ordered ScAl₀.₇₅Ga₀.₂₅ (Cm) by GGA-PBEsol (remark: doubtful: the cell and its end members may not have kept one structure) -> mixing enthalpy with respect to Cmcm ScGa and Cmcm ScAl 6.715 meV/atom